Simulation summary

Task: estimate the r2SCAN result for NaAuCO3 [Pnma, #62].
Answer: volume of the conventional unit cell 326.4 Å³ and number of formula units Z 4